We ran rVV10 on C12H10Cl2HgN2O4 [P-1, no. 2] and found that its unit-cell volume is 344.1 Å³, its number of formula units Z is 1 and its volume per atom is 11.10 Å³.
We ran r2SCAN+rVV10 on TcRb2Cl6 [Fm-3m, no. 225] and found that its unit-cell volume (Z = 4) is 960.5 Å³.
When Sn3OsRu5Mn3 [P3m1, no. 156] is calculated with r²SCAN, the unit-cell volume (12 atoms) is 179.6 Å³.
We ran PBE on Cs3Sb [P63/mmc] and found that its unit-cell volume (Z = 2) is 446.1 Å³ and its volume per atom is 55.76 Å³.
When Cu5P [Cmmm, no. 65] is calculated with r²SCAN, the unit-cell volume is 139.8 Å³ and the number of formula units Z is 2.
We ran PBEsol on InAl3As3Bi [Amm2, no. 38] and found that its unit-cell volume (16 atoms) is 420.4 Å³.
We ran HSE06 on Ga2NiRhCa [I-4m2, no. 119] and found that its unit-cell volume is 175.2 Å³ and its number of formula units Z is 2.
We ran LDA on Ag3Pt2Y3 [P-62m, no. 189] and found that its unit-cell volume is 163.8 Å³ and its number of atoms in the cell is 8.
We ran PBE on Ba(OH)2·H2O [Pmc21, no. 26] and found that its unit-cell volume is 197.0 Å³ and its number of atoms in the cell is 16.
When hcp Pb [P63/mmc, no. 194] is calculated with PBEsol, the unit-cell volume is 59.72 Å³ and the number of atoms in the cell is 2.
When fcc Au is calculated with PBE, the unit-cell volume (4 atoms) is 71.47 Å³ and the volume per atom is 17.87 Å³.
We ran r²SCAN on Ti2BiNaO6 [R-3, no. 148] and found that its unit-cell volume (hexagonal axes) is 825.0 Å³ and its number of atoms in the cell is 60.
When HgNa2GeO4 [Pmn21, no. 31] is calculated with r²SCAN, the unit-cell volume is 235.8 Å³ and the number of atoms in the cell is 16.
When Rb3Ho(AsO4)2 [P-3m1] is calculated with r²SCAN, the unit-cell volume is 240.2 Å³ and the number of formula units Z is 1.
We ran rVV10 on HfNI [P4/nmm, no. 129] and found that its unit-cell volume (6 atoms) is 134.1 Å³.
We ran SCAN+rVV10 on InS [Pnnm, no. 58] and found that its unit-cell volume is 192.5 Å³, its number of atoms in the cell is 8 and its volume per atom is 24.07 Å³.
We ran r²SCAN on IrPdO4 [P2/m, no. 10] and found that its unit-cell volume (Z = 1) is 64.02 Å³.
When SnIn2MnCl6 [R-3, no. 148] is calculated with r2SCAN+U+rVV10, the unit-cell volume (hexagonal axes) is 836.7 Å³ and the number of atoms in the cell is 30.
When Sn2MgSb2 [Cmc21, no. 36] is calculated with PBEsol, the unit-cell volume (Z = 4) is 549.3 Å³ and the volume per atom is 27.46 Å³.
When Pd8Fe2Mg [C2/m, no. 12] is calculated with r²SCAN, the unit-cell volume is 323.0 Å³, the number of atoms in the cell is 22 and the volume per atom is 14.68 Å³.
When AlInLa3 [Cmcm, no. 63] is calculated with r²SCAN, the unit-cell volume (Z = 4) is 628.8 Å³.
When fcc In is calculated with revPBE, the unit-cell volume is 113.9 Å³, the number of atoms in the cell is 4 and the volume per atom is 28.48 Å³.
We ran rev-vdW-DF2 on MnRhSe4 [P2/m, no. 10] and found that its unit-cell volume (Z = 1) is 117.9 Å³.
We ran MACE-MPA-0 (machine-learned potential) on ordered Ga1.5Al0.5O3 [R-3, no. 148] and found that its unit-cell volume (hexagonal axes, 60 atoms) is 594.9 Å³.
We ran PET-OMat-S (machine-learned potential) on wurtzite AlN and found that its unit-cell volume (Z = 2) is 42.53 Å³.
When WNb3S8 [C2/m, no. 12] is calculated with rVV10, the unit-cell volume is 466.5 Å³, the number of atoms in the cell is 24 and the volume per atom is 19.44 Å³.
We ran MACE-MPA-0 (machine-learned potential) on AgZr2 [Fd-3m] and found that its unit-cell volume (96 atoms) is 2065 Å³.
We ran rev-vdW-DF2 on Pd2MnO6 [P-31m, no. 162] and found that its unit-cell volume (9 atoms) is 100.9 Å³ and its volume per atom is 11.21 Å³.
We ran SevenNet-l3i5 (machine-learned potential) on IrLaRbO4 [I4mm, no. 107] and found that its unit-cell volume (Z = 2) is 206.3 Å³ and its volume per atom is 14.74 Å³.
When zinc-blende ZnS [F-43m, no. 216] is calculated with r²SCAN, the unit-cell volume (Z = 4) is 156.3 Å³.
We ran r²SCAN on orthorhombic Zn2BaAs2 and found that its unit-cell volume (Z = 4) is 463.2 Å³.
When PtNiRb4As4 [C2/m, no. 12] is calculated with HSE06, the unit-cell volume is 608.6 Å³ and the number of atoms in the cell is 20.